According to r2SCAN, Ti5Au2C3 (space group R-3m, No. 166) has a N(E_F) with SOC of 0.68 per eV per atom.
According to HSE06, tin incorporated on the silicon sublattice (Sn_Si) in alpha-silicon nitride (space group P31c, No. 159) (Wyckoff position 6c at (0.08, 0.51, 0)) (remark: further charges may be stable) has a (0/2-) CTL above the VBM of 4.52 eV and a (0/2-) CTL below the CBM of 1.61 eV.
At the r2SCAN level, Ba3V6O17(O2) (space group P1, No. 1) shows a shear modulus μ of 20 GPa and a tensile modulus of 52 GPa.
According to HSE06, C12H16CdK2N12O16 (space group C2/m, No. 12) has a calculated minimum direct energy gap of 6.25 eV and a calculated fundamental gap including spin–orbit effects of 6.25 eV.
At the r2SCAN level, Tb4PtGa12 (space group Im-3m) shows an electric field gradient V_zz at Pt of 0.00 ×10²¹ V/m².
At the r²SCAN+rVV10 level, Ca2(O2)Cl2 (space group C2/m, No. 12) shows an electron effective mass m_e* along the b direction of 0.45 m_e and a conduction-band effective mass at 3° from the a axis of 33 m_e.
According to r2SCAN, SrCa2Au3 (space group Cmmm, No. 65) has a formation enthalpy of -0.8 eV per atom.
According to PBEsol, KBrF6 (potassium hexafluorobromate) (space group R-3, No. 148) has a minimum optical phonon frequency ω_min at the Γ point (imaginary modes negative) of 40.21 cm⁻¹, an ε_∞ (isotropic average) of 2.407, a long-wavelength index of refraction (isotropic average) of 1.551 and an optical birefringence (extraordinary minus ordinary) of 0.037.
According to r2SCAN, PbGa2O4 (space group Ama2, No. 40) has a single-crystal elastic constant C44 of 24.3 GPa, a single-crystal elastic constant C55 of 38.1 GPa and a single-crystal elastic constant C66 of 33.2 GPa.
At the r²SCAN+rVV10 level, F-43m CuI(100) on Fd-3m Si(100) shows a shortest interatomic distance across the interface of 2.26 angstrom and a dipole-induced potential shift at the interface of 0.631 eV.
At the vdW-DF2 level, Cs2AuI (space group R-3m, No. 166) (remark: without LO-TO splitting) shows an ω_max(Γ) of 66 cm⁻¹.
According to r²SCAN+rVV10, LiCdSb (space group F-43m) (at 300 K) has a cutoff frequency for 50% of the phonon heat transport of 36 cm⁻¹ and a cutoff frequency for 90% of the phonon heat transport of 60 cm⁻¹.
At the r²SCAN+U level, CuCoO3 (space group R-3) shows a one-dimensional rms displacement of Cu atoms at 298 K of 0.054 angstrom, a one-dimensional rms displacement of Co atoms at 298 K of 0.048 angstrom and a one-dimensional rms displacement of O atoms at 298 K of 0.062 angstrom.
According to r2SCAN, chlorine incorporated on the sulfur sublattice (Cl_S) in Cu2GaAlS4 (space group I-42m, No. 121) (1 of 16 replaced) (remark: doubtful) has a calculated largest energy gap near the Fermi level of 0.663 eV.
At the r2SCAN level, AuSnSb (space group P3m1, No. 156) shows a formation enthalpy of -0.1 eV per atom.
According to PET-MAD-S 1.6+D3(BJ) (machine-learned potential), Al3B2As5 (space group Imm2) (-1.5% biaxial strain in the (100) plane) has a minimum optical phonon frequency ω_min at the Γ point (imaginary modes negative) of 84.00 cm⁻¹.
According to r2SCAN, YZr2N3 (space group P-3m1, No. 164) has a shear modulus μ of 157 GPa, a tensile modulus of 385 GPa, a Poisson's ratio ν of 0.22, a calculated density of 6.79 g/cm3, a bulk modulus of elasticity of 231 GPa and an elastic anisotropy index Aᵁ of 0.10.
At the r2SCAN level, La2RhGa4Sn2 (space group I4/mmm, No. 139) shows an unsigned quadrupole coupling constant (QCC) of Ga of 9.28 MHz and a frequency of the uppermost Ga NQR line of 5.16 MHz.
At the r²SCAN + SOC level, CaMnF4 (space group P4/nbm, No. 125) shows a magnetocrystalline anisotropy coefficient of 0.11 MJ/m³ and a magnetic anisotropy energy (MAE) of 0.053 meV per magnetic atom.
According to r2SCAN, Sc2PtP (space group Amm2, No. 38) has a scandium 3d occupation number per atom of 1.8, a Sc 3d-band center vs. E_F (occupied states) of -2.89 eV, a platinum 5d occupation number per atom of 8.9, a Pt 5d-band center vs. E_F (occupied states) of -4.13 eV, a phosphorus 3p occupation number per atom of 4.1 and a P 3p-band center vs. E_F (occupied states) of -3.99 eV.
At the r²SCAN+rVV10 level, Si3Cl8 (space group F-43c) shows an electron DOS effective mass of 13 m_e, an electron effective density of states (Nc) at 300 K of 1.1e+21 cm⁻³, a CB1–CB2 separation of 0.00 eV, a hole effective mass of 39 m_e, a DOS effective mass m*_DOS (holes) of 26 m_e and an effective DOS N_v (T = 300 K) of 3.4e+21 cm⁻³.
At the r²SCAN+U level, Sr6Co5O15 (space group C2) shows an average vibrational frequency of the strontium atoms of 140 cm⁻¹, an average vibrational frequency of the cobalt atoms of 338 cm⁻¹ and an average vibrational frequency of the oxygen atoms of 427 cm⁻¹.
According to r2SCAN, Ca4ZnO5 (space group I4, No. 79) has a spontaneous polarization of 12.0 μC/cm2, a switching energy barrier ΔE (upper limit) of 3.4 meV per atom, an upper bound on the polar well depth of 3.4 meV per atom, an intrinsic coercive field E_c (upper bound) of 5.3 MV/cm and a nonpolar reference energy per atom above the polar state of 3.4 meV per atom.
According to r²SCAN+rVV10, Na(100) (Im-3m) deposited on LaTe(100) (Fm-3m) has a work of separation of 0.391 J/m2, a shortest interatomic distance across the interface of 2.98 angstrom and a V_CPD of -0.168 eV.